DFT results

Q: What does LDA give for L10 RhV?
A: The lowest q = 0 optical phonon frequency ν<sub>opt</sub> (minus sign if imaginary) is 181.4 cm-1.

Task: estimate the PBEsol result for PbCaC<sub>4</sub>N<sub>4</sub>S<sub>4</sub> (No. 5).
Answer: lowest q = 0 optical phonon frequency ν<sub>opt</sub> (minus sign if imaginary) 42.56 cm-1, mean electronic dielectric constant ε<sub>∞</sub> 4.838 and directionally averaged long-wavelength refractive index 2.200